DFT results

Hf2Be2Ga(221) slab [P4/mbm, no. 127] by r2SCAN meta-GGA → specific surface energy 2.36 J m⁻²
KYbW2O8 [C2/c, no. 15] by HSE06+D3 → cell volume per atom 12.6 Å³/atom
LaAu3Zn [Pnma, no. 62] by r2SCAN meta-GGA → Zn quadrupolar coupling constant CQ (absolute value) 14.8 MHz, highest zero-field quadrupole resonance frequency of the Zn nuclei 4.07 MHz
SrY2O4 [Pnma], temperature: 300, mass of: O, mass: 32.1 by Boltzmann equation in r2SCAN, with O's mass set to 32.1 → coherence fraction κC/(κP + κC) at 300 K from r2SCAN BTE calculations with one element's mass modified 14.00 %, four-phonon scattering fraction for heat-carrying modes at 300 K from the Boltzmann transport equation with r2SCAN and an altered atomic mass for one element 13.0 %, phonon MFP at 50% κL accumulation at 300 K from the r2SCAN BTE with the atomic mass of one element modified 13.7 nm, lattice thermal conductivity along the a axis at 300 K from the Boltzmann transport equation in r2SCAN with the atomic mass of one element changed 2.60 W/m-K, r2SCAN lattice thermal conductivity κ_lat in the b direction at 300 K from the Boltzmann transport equation with one element's mass altered 5.85 W/m-K, phonon thermal conductivity in the c direction at 300 K from the BTE with r2SCAN force constants and one element assigned a different mass 2.46 W/m-K
KLiGeO3 [Cmcm, no. 63] by r2SCAN meta-GGA → cell volume per atom 12.0 Å³/atom
CaLaAuSi3 [Fmmm, no. 69] by r2SCAN meta-GGA → electron occupation of the 3p subshell per silicon atom 3.1, silicon 3p band centre (filled states only, Fermi level at zero) -3.50 eV
Ti2Si [P4/nmm, no. 129] by GGA-PBEsol → product of resistivity and electron mean free path along the c direction 16.70 10⁻¹⁶ Ω m²
InP4N7 [Pmn21] by r2SCAN meta-GGA → electron band mass 0.92 m_e
YCo2RuC [P4/mmm, no. 123] by r2SCAN meta-GGA → Y 4d partial density of states at the Fermi level per eV per Y atom 0.072, Co 3d partial density of states at the Fermi level per eV per Co atom 0.67, Ru 4d partial density of states at the Fermi level per eV per Ru atom 0.53, C 2p partial density of states at the Fermi level per eV per C atom 0.096
C22H24Cl4Cu2N6S2 [P-1, no. 2] by r2SCAN+rVV10 → total magnetic moment per atom 0.00 μ_B/atom
MoCrRuPt [Pmmm, no. 47] by r2SCAN meta-GGA → electron occupation of the 5d subshell per platinum atom 8.8, platinum 5d band centre (filled states only, Fermi level at zero) -4.31 eV
Sc3CoAl3Si2 [P-62m] by GGA-PBEsol → heat of formation -0.77 eV/atom